Simulation summary

When Mg6 Se1 Te5 [R3, rhombohedral] (biaxially strained by +3% in the (10-10) plane) is calculated with HSE06 (remark: without LO-TO splitting), the highest Γ-point phonon frequency is 266 cm-1.
We ran r2SCAN on Ag2MgSiS4 [I-4] and found that its largest longitudinal piezoelectric stress constant is 0.38 C/m², its maximum longitudinal piezoelectric strain coefficient is 9.6 pC/N, its largest shear piezoelectric strain coefficient is 20.6 pC/N, its magnitude of the hydrostatic piezoelectric coefficient d$_h$ is 0.0 pC/N, its largest longitudinal open-circuit electric field per unit uniaxial stress is 130 mV m/N and its largest squared thickness coupling factor is 2.3 %.
We ran HSE06 on Cr1 F5 Rb1 [Pmc2$_1$, orthorhombic] and found that its calculated smallest direct band-gap energy E$_g$,dir is 3.39 eV.
When Ba2Hf3O8 [C2/m] is calculated with r2SCAN, the per-axis rms displacement of Ba atoms from equilibrium at 0 K is 0.036 Å, the per-axis rms displacement of Hf atoms from equilibrium at 0 K is 0.029 Å and the per-axis rms displacement of O atoms from equilibrium at 0 K is 0.056 Å.
We ran PBEsol on ordered K$_{0.5}$Na$_{0.5}$Se$_3$At [R3, rhombohedral] and found that its electron effective mass is 0.39 m_0.
We ran r2SCAN+SOC on Mo2 N3 Ta1 [R32, rhombohedral] and found that its electronic density of states near the Fermi level (within about 0.2 eV) is 0.504 states/eV per atom.
We ran PBEsol on CaSiN2 [I-42d] (at 15 GPa) and found that its static dielectric constant κ is 12.1.
When the (110) surface plane of ordered MgSn$_{0.5}$Ge$_{0.5}$N$_2$ [Pmn2$_1$, orthorhombic] (GeN termination above MgN) is calculated with r2SCAN, the E − E$_{VBM}$ of occupied surface states is 0.40 eV and the direction-averaged surface stress (tensile positive) is -0.3 N/m.
We ran r2SCAN+rVV10 on Bi3 Ge2 La6 Te1 [C2/m, monoclinic] and found that its volume is 34.0 A^3/atom.
When Au1 Hf2 N1 V1 [P4/mmm, tetragonal] is calculated with r2SCAN, the ε$_1$ at 633 nm is 9.2 and the imaginary part of the dielectric constant at a wavelength of 633 nm is 20.
We ran r2SCAN on inverse spinel copper(II) gallate [Imma, orthorhombic] and found that its bulk elastic modulus is 199 GPa.
We ran HSE06 on Lu3 Mg1 O1 [Pm-3m, cubic] (+3% (111) biaxial strain, out-of-plane dimension fixed) and found that its lowest Γ-point phonon frequency excluding acoustic modes (imaginary reported as negative) is 95.43 cm-1.
When Fe2 Pb3 Rh8 Sn1 Zn2 [I4/mmm, tetragonal] (uniaxial strain ε = -1.6% along [001]) is calculated with PBEsol, the volume is 15.2 A^3/atom.
When C10H12Cl2CuN4O2 [P-1] is calculated with HSE06, the calculated bandgap is 3.32 eV.
When Ba2 Pd3 Pt1 Sn4 [P-4m2, tetragonal] is calculated with r2SCAN, the 5s orbital population per Sn atom (occupied states) is 1.5, the barycentre of the filled part of the Sn 5s band referenced to the Fermi energy is -7.35 eV, the 5p orbital population per Sn atom (occupied states) is 2.9 and the barycentre of the filled part of the Sn 5p band referenced to the Fermi energy is -2.69 eV.
When a (111)-oriented slab of B1 Pd6 Zn2 (film thickness ~9 Å, plane indexed on the ordered lattice, Ni replacing the outermost Pd atoms) is calculated with v2-sregTM, the electron work function is 4.93 eV.